First-principles data

| crystal | symmetry | functional | bare plasma frequency ω_pl [eV] | Fermi-surface rms average of v_F [×10⁵ m/s] | product of electrical resistivity ρ and carrier mean free path λ [×10⁻¹⁶ Ω m²] | minimum plasma energy ħω_p [eV] | highest plasma frequency ω_p in any direction [eV] | product of bulk resistivity and mean free path (ρ_0λ) along the optimal axis [×10⁻¹⁶ Ω m²] |
|---|---|---|---|---|---|---|---|---|
| GaLaSi | P3m1 | r²SCAN | 2.98 | 5.77 | 33.0 | 2.67 | 3.13 | 30.9 |
| Y2P | Pnma | r²SCAN | 2.22 | 2.93 | 30.0 | 2.16 | 2.32 | 26.3 |
| Al₃Ag₂ | P1 | r²SCAN | 7.08 | 9.81 | 10.2 | 6.70 | 7.32 | 9.56 |
| IrMo₂Ta₃ | P4/mmm | r²SCAN | 4.31 | 4.10 | 12.7 | 3.75 | 4.56 | 11.6 |
| In₅MnCa | P4/mmm | r²SCAN | 5.38 | 8.46 | 15.6 | 4.94 | 6.18 | 11.6 |
| Sc3Cu2Al4 | C2/m | r²SCAN | 3.83 | 3.96 | 14.4 | 3.28 | 4.33 | 11.7 |
| Zn₅Au₆Mg | Cmmm | r²SCAN | 8.21 | 13.4 | 10.1 | 7.95 | 8.60 | 9.32 |
| Pd₅P | C2/m | r²SCAN | 4.33 | 4.82 | 13.4 | 4.17 | 4.62 | 12.1 |